We ran DFT-PBEsol on intermetallic LaIrAl in #189 and found that its unit cell volume is 182.8 Å³ and its number of formula units Z is 3. When calcium copper oxide (Ca3Cu2O5) in #71 is calculated with hybrid DFT (HSE06), the unit cell volume (20 atoms) is 243.4 Å³. When lanthanum beryllium gallium germanide (La2Be2GaGe) in #186 is calculated with DFT (r2SCAN), the unit cell volume (Z = 2) is 256.8 Å³. We ran PET-OMat-S (machine-learned potential) on intermetallic YTa4Mn5 in #123 and found that its unit cell volume (Z = 1) is 151.5 Å³. We ran DFT (r2SCAN) on intermetallic Ta2In3 in #83 and found that its unit cell volume (Z = 2) is 199.0 Å³ and its volume per atom is 19.90 Å³. We ran r²SCAN+rVV10 on cesium thulium bismuth selenide (Cs3Tm2BiSe6) in #12 and found that its unit cell volume is 763.2 Å³ and its number of formula units Z is 2. We ran DFT (r2SCAN) on vanadium rhenium carbide (V2ReC) in #63 and found that its unit cell volume (Z = 4) is 184.8 Å³. We ran DFT (r2SCAN) on stannite ZnCu2GeS4 in #121 and found that its unit cell volume is 296.2 Å³ and its number of atoms in the cell is 16. We ran DFT (LDA) on vanadium selenide (V3Se4) in #12 and found that its unit cell volume (Z = 2) is 240.0 Å³. We ran r²SCANh on copper fluoride (CuF3) in #167 and found that its unit cell volume (hexagonal axes, Z = 6) is 261.4 Å³. We ran DFT-PBEsol on rhombohedral NbKO3 and found that its unit cell volume (hexagonal axes) is 192.7 Å³ and its number of atoms in the cell is 15. We ran DFT-PBEsol on BaMgTe2 in Cmcm and found that its unit cell volume is 569.1 Å³ and its number of atoms in the cell is 16. We ran DFT (r2SCAN) on calcium platinum copper antimonide (Ca2Pt3CuSb4) in #115 and found that its unit cell volume is 224.1 Å³, its number of atoms in the cell is 10 and its volume per atom is 22.41 Å³. When Fe2Co2Si in R-3m is calculated with PET-OMat-S (machine-learned potential), the unit cell volume (hexagonal axes) is 166.5 Å³, the number of atoms in the cell is 15 and the volume per atom is 11.10 Å³. When Sr2GeO4 in #139 is calculated with rigid-ion Morse (force field), the unit cell volume (Z = 2) is 184.0 Å³. When barium molybdenum oxide (BaMo2O4) in #63 is calculated with PET-OMat-S (machine-learned potential) (remark: doubtful: it relaxed to a cell whose proportions differ from the given one's by over 8%), the unit cell volume is 402.1 Å³ and the number of formula units Z is 4. We ran r²SCAN+rVV10 on LiInPaCl6 in P-31c and found that its unit cell volume (18 atoms) is 533.5 Å³ and its volume per atom is 29.64 Å³. When CrC3O6 in P-1 is calculated with r²SCAN+U+rVV10, the unit cell volume (Z = 8) is 835.2 Å³ and the volume per atom is 10.44 Å³. We ran optPBE-vdW on manganese cobalt carbide (MnCoC2) in #6 and found that its unit cell volume (Z = 1) is 33.35 Å³. When ZnCs2Ge3S8 in #14 is calculated with optB88-vdW (remark: it relaxed far from the starting structure), the unit cell volume (Z = 4) is 1539 Å³. When intermetallic LuRuZn4 in #216 is calculated with HISS, the unit cell volume is 361.6 Å³ and the number of atoms in the cell is 24. We ran PET-OMAD-S (machine-learned potential) on intermetallic PdAu2In in #216 and found that its unit cell volume is 272.7 Å³ and its number of atoms in the cell is 16. We ran rev-vdW-DF2 on BaMn2As2 in I4/mmm and found that its unit cell volume is 217.2 Å³, its number of atoms in the cell is 10 and its volume per atom is 21.72 Å³. When DySmNCl3 in #12 is calculated with r²SCAN+rVV10, the unit cell volume (Z = 4) is 546.7 Å³.